Simulation summary

We ran WC on post-perovskite GeMgO3 (space group Cmcm, orthorhombic) and found that its cell volume is 187.9 Å³, its number of atoms in the cell is 20 and its volume per atom is 9.394 Å³.
When Heusler YAu2In (space group Fm-3m) is calculated with PET-OMAD-S (machine-learned potential), the conventional cell volume is 325.8 Å³ and the number of formula units Z is 4.
We ran r²SCAN on AlBN2 (space group R3m, rhombohedral) and found that its unit-cell volume (hexagonal axes) is 98.44 Å³ and its number of formula units Z is 3.
When AlFe2Pt2Rh (space group P2/m, monoclinic) is calculated with r²SCAN, the cell volume (Z = 1) is 82.80 Å³.